Calculated properties

Q: What does GW (G0W0@r2SCAN) give for zircon-type calcium chromate?
A: The theoretical band-gap energy is 4.7 eV.

Q: What does r2SCAN+rVV10 give for a MgAl$_2$O$_4$(110) [Fd$\bar{3}$m]/AlInAs$_2$(112) [P$\bar{4}$m2] [zincblende (110)] junction?
A: The ideal work of separation is 1.39 J m-2, the minimum interfacial distance is 1.80 Å and the interface dipole is -0.549 eV.

Q: What does HSE give for Cs2SrV4O12 (P4/mmm)?
A: The high-frequency dielectric constant is 2.98, the index of refraction (n) is 1.73, the birefringence Δn is 0.011, the electronic zero-frequency reflectivity R(0) is 0.071 and the optical polarizability is 33.4 Å³ per formula unit.

Q: What does r²SCAN give for BaZnTe2O7 (#40) (at 300 K)?
A: The median phonon MFP for thermal transport is 28 nm, the median v$_g$ (heat carriers) is 2.5 km/s and the κ-weighted median phonon relaxation time is 9.4 ps.

Task: estimate the r²SCAN result for the 237Np Mössbauer spectrum of Tl2YNpO8 (Cmmm).
Answer: Np IS vs. NpAl$_2$ -80 mm/s

Task: estimate the r2SCAN shifted to the HSE06 gap with spin–orbit coupling result for Cs$_2$In$_2$Bi$_2$O (C2/m).
Answer: refractive index n (λ → ∞) 3.38, high-frequency dielectric constant 11.4, refractive index at a wavelength of 589 nm 3.08, zero-frequency electronic birefringence Δn(0) 1.244, birefringence at 589 nm 0.519 and absorption threshold for vertical transitions at α = 1 μm⁻¹ 0.43 eV

Q: What does r²SCAN give for Na2ZnSiO4 (Pc)?
A: The G-modulus is 34.6 GPa, the Young's modulus E is 91.3 GPa, the negative ratio of transverse to axial strain is 0.32, the theoretical density is 3.39 g cm⁻³, the bulk modulus B is 83.2 GPa and the universal anisotropic index is 0.95.
Measurements on Na2ZnSiO4 (Pc) find a density of 3.4 g/cm³ (single crystal).

Task: estimate the r2SCAN+rVV10 result for Ti$_2$SbSe$_6$ (C2/m).
Answer: G-modulus 17.4 GPa, Young's modulus E 44.6 GPa, negative ratio of transverse to axial strain 0.28, theoretical density 5.26 g cm⁻³, bulk modulus B 27.9 GPa and universal anisotropic index 5.7

Task: estimate the r2SCAN+rVV10 result for Sr$_2$ZnAs$_2$ (Ibam).
Answer: net magnetization 0.0 Bohr magnetons per atom

Q: What does r²SCAN give for SrIr$_4$P$_3$ (P4/mmm)?
A: The average Sr Bader charge is 1.46 e, the average Ir Bader charge is -0.31 e and the average P Bader charge is -0.07 e.

Q: What does r²SCAN give for EuNi$_2$B$_2$C (I4/mmm)?
A: The d$_{NN}$(B–C) is 1.48 Å, the d$_{NN}$(Ni–B) is 2.09 Å and the d$_{NN}$(Eu–C) is 2.58 Å.

Task: estimate the r2SCAN+rVV10 result for an InGaAs$_2$(001) [P$\bar{4}$m2] [zincblende (100)]/CdSnAs$_2$(100) [I$\bar{4}$2d] junction, lattice match 4.
Answer: work of separation W$_{sep}$ 1.71 J m-2, minimum distance across the interface 2.61 Å and interface dipole 0.24 eV

Task: estimate the r²SCAN result for Sc6Mg5Sn (Cmmm).
Answer: d$_{NN}$(Sc–Mg) 3.04 Å and d$_{NN}$(Sc–Sn) 3.09 Å

Task: estimate the r²SCAN result for HfNbCAs (P-6m2).
Answer: R(450 nm) 42 %, R(550 nm) 47 %, R(633 nm) 55 % and R(650 nm) 56 %

Q: What does HSE give for Sn$_2$Pb$_2$S$_3$Se (Cm)?
A: The harmonic mean of the directional hole effective masses is 0.128 m_e.

Task: estimate the r²SCAN result for TbPtP (P$\bar{6}$m2).
Answer: imaginary part of the interband dielectric function at 0.5 eV 15, imaginary part of the interband dielectric function at 0.75 eV 21, imaginary part of the interband dielectric function at 1 eV 12, imaginary part of the interband dielectric function at 1.25 eV 5.9, imaginary part of the interband dielectric function at 1.5 eV 14 and imaginary part of the interband dielectric function at 2 eV 13

Task: estimate the r2SCAN+rVV10 result for Pd$_2$SBr$_2$ (I4$_1$/amd).
Answer: m*$_{DOS}$ (electrons) 2.8 m_e, effective DOS N$_c$ (T = 300 K) 1.2e+20 per cm³, gap to the next-higher conduction band 0.65 eV, m$_h$* 1.1 m_e, valence band DOS mass 2.2 m_e and effective DOS N$_v$ (T = 300 K) 8.1e+19 per cm³

Task: estimate the r²SCAN result for Th(BH$_4$)$_3$ (Fm$\bar{3}$c).
Answer: principal EFG component V$_{zz}$ at the Th site 0.00 ×10²¹ V/m², principal EFG component V$_{zz}$ at the B site -0.11 ×10²¹ V/m², EFG asymmetry parameter η at the B site 0.00, abs(C$_Q$) for B 0.111 MHz, highest-frequency B NQR line 0.056 MHz and principal EFG component V$_{zz}$ at the H site 1.67 ×10²¹ V/m²

Q: What does r2SCAN+rVV10 give for the (01-18) surface of Ca4TeSe3 (R-3m)?
A: The surface formation energy is 0.5 J m-2.

Q: What does DD-RSH-CAM give for SrCa$_2$S$_3$ (P$\bar{3}$m1)?
A: The theoretical E$_g$ (direct) is 4.800 eV.

Task: estimate the r²SCAN result for zinc orthovanadate (C2/c).
Answer: VBM shift per unit temperature at 300 K excluding lattice expansion 0.38 meV/K, VBM ZPR (fixed lattice) 243 meV and VBM renormalization at 300 K without thermal expansion 311 meV

Task: estimate the r²SCAN result for La$_2$PdGa$_7$ (P$\bar{4}$m2).
Answer: L* value 83, CIE a* 1, b* (CIELAB color) 3 and C* 3

Q: What does GGA-PBEsol give for Ga$_2$InSb$_2$ (P$\bar{3}$m1)?
A: The min. optical phonon freq. at Γ (imag. as negative) is 57.13 1/cm, the basal-plane ρ$_e$-ph at 300 K is 32.00 μΩ-cm, the c-axis electron-phonon resistivity at 300 K is 41.68 μΩ-cm, the electron-phonon coupling constant λ is 0.782 and the electronic mean free path at T = 300 K is 5.191 nm.

Q: What does SevenNet-0 (machine-learned potential) give for Ti$_2$ON (P4/mmm)?
A: The cell volume per atom is 10 A^3/atom.